Simulation summary

Within r²SCAN, Zr4CrN5 (R-3m) (+2.4% uniaxial strain along [0001]) is found to have a density of states within about 0.2 eV of the Fermi level of 0.280 states/eV per atom, a spin polarisation near the Fermi level of -20.00 % and a largest spin moment on one atom of 2.463 μB.
Within LDA, TaTi5Sb2 (P-4m2) (remark: doubtful: the average over energy may be far from the value at the Fermi level itself, and can even change the other way) is found to have a density of states within about 0.2 eV of the Fermi level of 1.615 states/eV per atom.
Pt2Ni3Pb4 (P3m1) (at 6 GPa) was studied in r²SCAN, where its density of states within about 0.2 eV of the Fermi level equals 0.468 states/eV per atom.
Within WC, Cu6CaSi2 (P4/mmm) is found to have a density of states within about 0.2 eV of the Fermi level of 0.287 states/eV per atom.
NiAgNbTa (P4mm) was studied in HISS+SOC, where its density of states within about 0.2 eV of the Fermi level equals 0.481 states/eV per atom and its mean Fermi velocity equals 3.544 10⁵ m/s.
Within LDA, the (010) surface of YWO4 (Cmmm) (13.8 Å film) is found to have a density of states within about 0.2 eV of the Fermi level of 0.527 states/eV per atom.
Au4CaSb (F-43m) (at the lattice parameters of SrAu4Sb) was studied in HSE06, where its density of states within about 0.2 eV of the Fermi level equals 0.366 states/eV per atom.
Within r2SCAN+D3(BJ)-ATM, RuNb5Ge2 (P-4m2) is found to have a density of states within about 0.2 eV of the Fermi level of 0.432 states/eV per atom.